DFT results

MACE-MPA-0 (machine-learned potential) predicts that La₆BiSbS₆ (Cm) has a unit cell volume (Z = 2) of 946.2 Å³ and a volume per atom of 33.79 Å³.